Simulation summary

NbMg2N3 (space group #2)
functional: r²SCAN, of the electrons alone, at long wavelengths
refractive index n: 2.811
optical anisotropy Δn: 0.461

ordered Na0.5Li2.5Sb (space group #160)
functional: r²SCAN, of the electrons alone, at long wavelengths
refractive index n: 2.944
optical anisotropy Δn: 0.014

Na3H3O2 (space group #5)
functional: r²SCAN, of the electrons alone, at long wavelengths
refractive index n: 1.559
optical anisotropy Δn: 0.015

BaHI (space group #129)
functional: r²SCAN, of the electrons alone
refractive index n: 2.037
optical anisotropy Δn: 0.005

SnLiP (space group #186)
functional: r²SCAN, of the electrons alone, at long wavelengths
refractive index n: 3.260
optical anisotropy Δn: 0.426

MoWAs2Se2 (space group #38)
functional: r²SCAN, of the electrons alone, at long wavelengths
refractive index n: 4.358
optical anisotropy Δn: 0.674